AgCrTe2 (Cm)
functional: LAK
remark: not the ground state
net magnetic moment per formula unit: 0.00 μB

CoNi4Zr (F-43m)
functional: DFT-r2SCAN
net magnetic moment per formula unit: 2.63 μB

Y4Si2O7S3 (I41/amd)
functional: DFT-r2SCAN
net magnetic moment per formula unit: 0.00 μB

Ni2O(SO4)2·9H2O (P1)
functional: r²SCAN+rVV10
remark: the magnetic order is undecided
net magnetic moment per formula unit: 3.00 μB

PuIn2 (Cmmm)
functional: DFT-r2SCAN
remark: not the ground state; doubtful: it relaxed to a cell whose proportions differ from the given one's by over 8%
net magnetic moment per formula unit: 0.00 μB

Ag3Au2Ga5O10 (R3m)
functional: DFT-r2SCAN
net magnetic moment per formula unit: 0.00 μB

Ag2GaInS4 (I-4)
functional: DFT-r2SCAN
net magnetic moment per formula unit: 0.00 μB

Rh4Si4Zr3 (Immm)
functional: DFT-r2SCAN
net magnetic moment per formula unit: 0.00 μB

La2Mn2O10Sr5 (Pm)
functional: r²SCAN+U
net magnetic moment per formula unit: 0.00 μB

Ca2CuWO6 (C2/m)
functional: DFT-HSE06
remark: another spin order may be lower
net magnetic moment per formula unit: 1.0 μB

Cu2F6La (C2/m)
functional: DFT-PBEsol
net magnetic moment per formula unit: 1.00 μB

B2 IrSc
functional: DFT-r2SCAN
net magnetic moment per formula unit: 0.00 μB